DFT results

[r2SCAN+rVV10, against HSE06's band edges] Ag2HgGeSe3S in Cm, Pd on Ag's site: energy separation between the deepest defect level and the nearest band edge = 0.28 eV, donor ionization energy = 0.55 eV, classical capture barrier = 0.25 eV, photon energy at the acceptor emission maximum = 0.40 eV
[r2SCAN+rVV10, against HSE06's band edges] triclinic PtC₄O₂N₂H₁₀Cl₂ in P1̄, iridium substitutional on platinum: energy separation between the deepest defect level and the nearest band edge = 1.50 eV, donor ionization energy = 3.09 eV, EA − EV = 2.78 eV
[r2SCAN, against HSE06's band edges] Pb3O4 in P42/mbc, interstitial Mg: energy separation between the deepest defect level and the nearest band edge = 0.69 eV